Calculated properties

formula	space group	system	functional	remark	result
orthorhombic ordered RbTe0.5Se0.5	#59	-	r2SCAN+rVV10	-	net magnetic moment 0.00 μB per atom
triclinic La3RhAg	#2	-	r²SCAN	-	formation energy -0.44 eV per atom
hexagonal Mg14TiCu	#187	-	r²SCAN	-	states at the Fermi level 0.40 per eV per atom
hexagonal Y10CoAl3	#194	-	r2SCAN+rVV10	-	formation energy -0.24 eV per atom
AlAs/AlGaAs (Al fraction 0.25) heterostructure, (001) orientation, at the in-plane lattice constant of GaAs	-	-	HSE06 + SOC	-	electron barrier from the first layer into the second 0.093 eV; hole barrier from the first layer into the second -0.441 eV; calculated first layer's gap 1.971 eV; calculated second layer's gap 1.623 eV
tetragonal Pd12ZnBi3	#123	-	r²SCAN	-	shear modulus 44.6 GPa; Young's modulus 122 GPa; Poisson ratio 0.36; density 12.4 g/cm³; hydrostatic bulk modulus 148 GPa; universal anisotropy index 0.30
tetragonal Y2IrPt3Ga4	#115	-	r²SCAN	-	interband ε2 (0.5 eV) 63; interband ε2 (0.75 eV) 50; interband ε2 (1 eV) 36; interband ε2 (1.25 eV) 25; interband ε2 (1.5 eV) 19; interband ε2 (2 eV) 14
hcp Ag	-	ε_biax = -1% in the (11-20) plane	r²SCAN	without LO-TO splitting	highest zone-center phonon frequency 167 cm⁻¹